BiSnSe3 in R3m
functional: r2SCAN+rVV10
volume: 27.4 Å³/atom

monoclinic Y4Ga2O9 in #14, at 300 kelvin
functional: r2SCAN meta-GGA
median free path (heat carriers): 44 nm
median speed (heat carriers): 3.3 km/s
median lifetime (heat carriers): 13 ps

orthorhombic NdBr3 in #63
functional: r2SCAN+rVV10
mean Bader basin volume (Nd): 18.9 Å³
mean Bader basin volume (Br): 33.4 Å³

a-Hf0.57Ta0.29Zr0.14O2.15
functional: r2SCAN+rVV10
remark: a learned potential made the glass
electronic dielectric constant: 4.44
static dielectric constant: 20.3

rhombohedral SrNi(SO4)2 in #148
functional: r2SCAN+U
magnetisation: 0.17 T

Cu3Sn(021) (Pmmn)/MoSe2(0001) (P63/mmc) interface
functional: r2SCAN+rVV10 with HSE06 band edges
remark: this method failed a lab check: a barrier's change between two metals on one substrate
electron barrier: 0.51 eV
hole barrier: 0.89 eV

Sr4V3O10 in I4/mmm
functional: r2SCAN meta-GGA
least plasma energy over polarisations: 0.28 eV
ratio of the second-greatest to the greatest of the three principal plasma energies: 1
share of sunlight that a flat surface absorbs: 68 %
transmittance of daylight through a film 10 nm thick: 93 %
plasmonic quality −ε1/ε2 at 633 nm: 0.00
reflectance at 633 nm: 11 %

monoclinic La6Ir3Ge in #11
functional: r2SCAN meta-GGA
formation energy: -0.78 eV/atom

cubic CsMnI3 in #221
functional: HSE06 hybrid DFT
density: 4.713 g/cm³
mean distance to the nearest neighbour: 3.168 Å
lattice constant a: 5.851 Å
mean distance from the I site to its 2 nearest neighbours: 2.925 Å

tetragonal Ca2Pd3GaGe4 in #115
functional: r2SCAN meta-GGA
colour CIELAB (L*): 77
colour CIELAB (a*): 5
colour CIELAB (b*): 11
colour CIELAB (C*): 12

monoclinic K3Sb2 in #15
functional: r2SCAN+rVV10
mean Bader charge (K): 0.74 e
mean Bader charge (Sb): -1.11 e

monoclinic CuHgMn2O6 in #12
functional: r2SCAN+U
energy above hull: 31 meV/atom
density: 5.46 g/cm³
formation energy with spin-orbit coupling: -1.333 eV/atom

TiPtIn2 in Cmcm
functional: r2SCAN meta-GGA
quadrupole coupling size (In): 189 MHz
highest NQR line (In): 30.0 MHz

monoclinic Sr2CeNpP4 in #10
functional: r2SCAN+rVV10
energy above hull: 11 meV/atom
cohesive energy: 4.84 eV/atom
density: 5.37 g/cm³
formation energy with spin-orbit coupling: -1.425 eV/atom

YB3O6 in C2
functional: r2SCAN+rVV10
formation energy: -2.96 eV/atom

rhombohedral Sb4Se3 in #166, positive charge carriers (holes)
functional: HSE06+SOC
Seebeck coefficient at 600 K (doping 1e+18 per cm³): 35 μV/K
Seebeck coefficient at 600 K (doping 1e+19 per cm³): 35 μV/K
Seebeck coefficient at 600 K (doping 1e+20 per cm³): 26 μV/K